At the r2SCAN+rVV10 level, a neutral Pd vacancy in LaPdSb2 in P4/nmm (Pd-rich) shows a formation energy without structural relaxation of 1.07 eV and a variation of the total magnetic moment of 0.0 μB.
According to DFT-r2SCAN, the neutral ruthenium vacancy in marcasite-type RuN2 (Ru-rich growth conditions) has a formation energy without structural relaxation of 3.50 eV and a variation of the total magnetic moment of 0.0 μB.